First-principles data

| compound | theory | remark | result |
|---|---|---|---|
| orthorhombic RuSb₂(110) deposited on cubic ZnSe(110) | r2SCAN+rVV10 | - | work of separation 0.52 J/m²; shortest distance across 2.67 Å; interface dipole -0.36 eV |
| tetragonal Ba₂OTe(001) deposited on matlockite-type CaHBr(001) | r2SCAN+rVV10 | - | work of separation 0.206 J/m²; shortest distance across 3.58 Å; interface dipole 0.0735 eV |
| α-CaF₂(110) deposited on orthorhombic BaSiN₂(010) | r2SCAN+rVV10 | - | work of separation 0.603 J/m²; shortest distance across 2.73 Å; interface dipole 0.799 eV |
| rhombohedral GeSb₂Te₄(0001) deposited on trigonal BaMg₂Bi₂(0001) | r2SCAN+rVV10 | - | work of separation 0.43 J/m²; shortest distance across 3.01 Å |
| rock-salt NiO(100) deposited on tetragonal AcOBr(001) | r2SCAN+rVV10 | - | work of separation 0.47 J/m²; shortest distance across 2.85 Å; interface dipole 0.64 eV |
| SnSe(111) [Cmcm] deposited on cubic ScPdSb(110) | r2SCAN+rVV10 | - | work of separation 1.10 J/m²; shortest distance across 2.66 Å; interface dipole 0.125 eV |
| cubic GaAs(111)B deposited on trigonal BaMg₂Sb₂(0001) | r2SCAN+rVV10 | - | work of separation 1.10 J/m²; shortest distance across 2.60 Å; interface dipole 1.32 eV |
| Fe(110)/MoC(10−11) | r2SCAN+rVV10 | - | work of separation 4.33 J/m²; work of adhesion (at most twice the metal's surface energy) 4.33 J/m²; contact angle 58 degrees; spacing 2.02 Å |
| TiN(001)/Ta₂O₅(100) | r2SCAN+rVV10 | this method failed a lab check: a work of adhesion's change between two substrates | work of separation 1.04 J/m²; work of adhesion (at most twice the metal's surface energy) 1.04 J/m²; contact angle 115 degrees |
| rhombohedral MnTiO₃(10-14) deposited on cubic CdSe(110) | r2SCAN+rVV10 | - | work of separation 0.62 J/m²; shortest distance across 2.23 Å; interface dipole -0.22 eV |
| cubic CeO₂(110) deposited on cubic ZnSe(110) | r2SCAN+rVV10 | - | work of separation 1.18 J/m²; shortest distance across 1.95 Å; interface dipole -2.14 eV |
| CuPd(110) on MgO(001) (rock salt structure) | r2SCAN+rVV10 | this method failed a lab check: a work of adhesion's change between two substrates | work of separation 1.05 J/m²; work of adhesion (at most twice the metal's surface energy) 1.05 J/m²; contact angle 118 degrees |
| tetragonal MgH₂(110) deposited on cubic BaSnO₃(110), lattice match 2 | r2SCAN+rVV10 | - | work of separation 1.71 J/m²; shortest distance across 1.78 Å; interface dipole 0.0599 eV |
| Co(0001)/Mo₂C(110) | r2SCAN+rVV10 | this method failed its lab check | work of separation 3.87 J/m²; work of adhesion (at most twice the metal's surface energy) 3.87 J/m²; contact angle 59 degrees |
| B2 TmTl(110) deposited on cubic In₂O₃(110) | r2SCAN+rVV10 | this method failed a lab check: work of separation | work of separation 3.11 J/m² |
| tetragonal La₂O₂Te(103) deposited on cubic GaSb(110) | r2SCAN+rVV10 | - | work of separation 0.583 J/m²; shortest distance across 1.98 Å; interface dipole -1.51 eV |